Calculated properties

Formula	Space group	Functional	Reflectance trough wavelength [nm]	dip reflectivity R_dip [%]
BaLa4Al5	P4/mmm	r2SCAN	600	58
Sr2Ca2Au3	R-3m, no. 166	r2SCAN	430	21